crystal, space group, case, method, remark, result
HfTiCo2Cu2Al2, #115, -, r2SCAN, -, DOS(EF) 0.35 per eV per atom
BaCaZn2Si2, #164, -, r2SCAN, -, CIELAB lightness 74; a* -4; CIELAB yellow-blue coordinate b* 11; metric chroma C*ab 12
FrICl6, #166, -, r²SCAN+rVV10, -, average net Bader charge per Fr atom 0.90 e; average net Bader charge per I atom 1.81 e; average net Bader charge per Cl atom -0.45 e
CrHf2NbN4, #119, -, HSE06, -, highest spin moment of any atom 3.314 μB
Y3P2S, #164, -, r2SCAN, -, unscreened Drude plasma energy 4.14 eV; lowest bare plasma energy over all polarisations 3.48 eV; lowest plasmon energy 1.49 eV; spectral width of the transmission window above the plasmon 0.43 eV; fraction of incident sunlight absorbed by an opaque specimen 57 %; T_vis of a 10 nm film 65 %
GdB6, Pm-3m, -, r2SCAN, -, absorption cross section per unit volume of a small sphere in water from 400 to 700 nm 19 μm²/μm³; absorption cross section per unit volume of a small sphere in water from 700 to 1350 nm 14 μm²/μm³
LaY2N3, C2/m, holes, r²SCAN with spin–orbit coupling, "The undoped crystal's own electrons and holes change the coefficient by 10 μV/K or more up to 10¹⁸ per cm³ at 600 K and up to 10¹⁹ at 900 K, and the second set's often at heavier doping and lower temperature too. Those values, of which some even have their sign reversed, hang on the gap, and on giving electrons and holes the same relaxation time. r2SCAN usually makes a gap too narrow. HSE06 gives these bands a gap of 1.04 eV", 600 K Seebeck coefficient when doped to 1e+18 carriers per cubic centimeter 461 μV/K; 600 K Seebeck coefficient when doped to 1e+19 carriers per cubic centimeter 526 μV/K; 600 K Seebeck coefficient when doped to 1e+20 carriers per cubic centimeter 335 μV/K; 600 K Seebeck coefficient when doped to 1e+21 carriers per cubic centimeter 162 μV/K
Ga2(SO4)(TeO3)(OH)2, #11, -, r²SCAN+rVV10, -, shear modulus G 30.8 GPa; tensile modulus 79.0 GPa; lateral contraction ratio ν 0.28; volumetric mass density 4.39 g cm⁻³; incompressibility K 51.9 GPa; universal anisotropic index 1.6
SrGe2O5, #2, -, r2SCAN, -, density-of-states mass of conduction electrons 0.35 mₑ; 300 K effective density of conduction-band states NC 5.2e+18 cm^-3; energy separation to the next conduction band 2.42 eV; hole effective mass mh* 3.5 mₑ; valence band DOS mass 6.6 mₑ; valence-band effective DOS at 300 K 4.3e+20 cm^-3
Rb2BaCr2O8, #166, -, r2SCAN, -, Pugh ratio (K/G) 2.29; vl 3.92 km/s; sound velocity vT (shear mode) 2.06 km/s; mean sound velocity vm 2.30 km/s; characteristic Debye temperature Θ 269 K; glass limit of κ_lat 0.69 W/m·K
Ni2Pd3Cu4, #12, -, r2SCAN, -, largest sphere-integrated spin magnetic moment 0.75 μB
MgZnNa4Si2Se8, #38, pressure: 3 GPa, HSE06, -, average electron effective mass 0.24 mₑ
Li2LaPrO2Se2, #99, -, r2SCAN, 4f levels left out, energy above the hull (EAH) 0.0 meV/atom; volumetric mass density 5.33 g cm⁻³
amorphous Hf53Ti47 oxide, -, -, r²SCAN with HSE06's shift, a learned potential made the glass, computed Tauc-plot optical bandgap 4.274 eV; refractive index (633 nm) 2.238
PdF2-type cobalt difluoride, -, -, r2SCAN, -, net magnetization 0.00 Bohr magnetons per atom
(ZrO2)0.576(HfO2)0.22(TiO2)0.157(La2O3)0.047 glass, -, -, r²SCAN+rVV10, a learned potential made the glass, gravimetric density 6.165 g cm⁻³; tensile modulus 138.240 GPa; average cation CN 6.420; average bond length d_avg 2.143 Å; energy of formation from the elements -3.643 eV atom⁻¹
beta-niobium subnitride, -, "wavelength: 747, thickness: 10", r²SCAN+rVV10, -, "CIELAB yellow-blue coordinate b* 2; chroma C* 2; α_sol (flat surface) 44 %; T_vis (daylight, 10 nm thick film) 18 %; hyperbolic window width ΔE 0.00 eV; difference in %R between polarizations (λ = 747 nm) 13 points"
Ga2Al3As5, #8, uniaxially strained by -0.8% along [100], r2SCAN, -, average volume per atom 22.7 A^3/atom
TlNdP4O12, #14, -, r2SCAN, -, shortest P–O bond length 1.49 Å; shortest Nd–O bond length 2.39 Å; shortest Tl–O bond length 2.77 Å
SrLaZnRuO6, #7, -, r2SCAN, -, 1D u_rms(Sr) at 298 K 0.084 Å; 1D u_rms(La) at 298 K 0.081 Å; 1D u_rms(Zn) at 298 K 0.076 Å; 1D u_rms(Ru) at 298 K 0.060 Å; 1D u_rms(O) at 298 K 0.089 Å
Sc2Hf2BiSb, I4mm, -, r2SCAN, "metallic, and in good metals electrons carry most of the heat", Pugh ratio (K/G) 2.15; vl 3.95 km/s; sound velocity vT (shear mode) 2.12 km/s; mean sound velocity vm 2.37 km/s; characteristic Debye temperature Θ 247 K; glass limit of κ_lat 0.56 W/m·K
Sc3Mg3IrGe2, P-62m, -, r2SCAN, -, CIELAB lightness 72; a* 1; CIELAB yellow-blue coordinate b* -9; metric chroma C*ab 9
(Al2O3)0.429(ZrO2)0.571 glass, -, -, r²SCAN+rVV10, a learned potential made the glass, 300 K min. thermal conductivity (Cahill-Pohl) 1.3 W/m·K; Cahill-Pohl minimum thermal conductivity at high temperature 1.6 W/m·K; longitudinal sound velocity vl 6.88 km/s; transverse sound velocity 3.71 km/s
amorphous Ge28S52Se20, -, -, r²SCAN with HSE06's shift, "a learned potential made the glass; this method failed a lab check: Tauc gap, between like materials", computed Tauc-plot optical bandgap 2.226 eV
P6/mmm YSi2(10-10) on P63/mmc Co(10-10), -, -, r²SCAN+rVV10, -, interfacial work of separation 3.45 J m-2; shortest interatomic distance across the interface 2.24 Å; Φ(film) − Φ(substrate) -0.200 eV
FeCuN, #129, -, r2SCAN, -, net magnetization 1.20 Bohr magnetons per atom
AgCu2GaTe4, I-42m, -, r²SCAN+rVV10, -, principal EFG component Vzz at the Ga site -0.76 ×10²¹ V/m²; electric field gradient asymmetry η at the gallium nucleus 0.00; Ga quadrupolar coupling magnitude 3.13 MHz; position of the highest-frequency peak in the gallium NQR spectrum 1.56 MHz; principal EFG component Vzz at the Te site 17.7 ×10²¹ V/m²; electric field gradient asymmetry η at the tellurium nucleus 0.29
Ga3O3(PO4), #160, Ga-site Si, r²SCAN with HSE06 band edges, -, (0/+1) donor level above the valence band 5.37 eV; donor ionization energy (0/+1) 0.06 eV
Ba2Pt3AgZn4, #115, -, r2SCAN, -, ρλ along the worst axis 34.4 ×10⁻¹⁶ Ω m²
MgCdSe2, #115, "antisite Se on the Cd sublattice, at the defect's most favorable μ limit", r²SCAN+rVV10 with HSE06 band edges, -, energy of formation for net charge +2 with the electron chemical potential at the VBM 0.67 eV; energy of formation for net charge +1 with the electron chemical potential at the VBM 0.96 eV; energy of formation for net charge 0 with the electron chemical potential at the VBM 1.69 eV; energy of formation for net charge -1 with the electron chemical potential at the VBM 3.66 eV; energy of formation for net charge -2 with the electron chemical potential at the VBM 5.65 eV
LaSiBr, P-3m1, -, r²SCAN+rVV10, -, enthalpy of formation -1.49 eV atom⁻¹
TiNb14V, #123, -, r2SCAN, -, average volume per atom 17.8 A^3/atom